Within optB88-vdW, Cu5Si (space group P-62m, hexagonal) is found to have a volume of the conventional unit cell (Z = 1) of 72.37 Å³ and a volume per atom of 12.06 Å³.
ordered LiMg0.25Hg0.75 (space group Im-3m, cubic) was studied in MACE-MPA-0 (machine-learned potential), where its volume of the conventional unit cell (16 atoms) equals 293.4 Å³.
Sn2PbSi5 (space group P-42m) was studied in DFT-LDA, where its volume of the conventional unit cell equals 203.1 Å³ and its number of atoms in the cell equals 8.
Within r2SCAN meta-GGA, NbV2Pd3 (space group P4/mmm, tetragonal) is found to have a volume of the conventional unit cell (6 atoms) of 87.72 Å³ and a volume per atom of 14.62 Å³.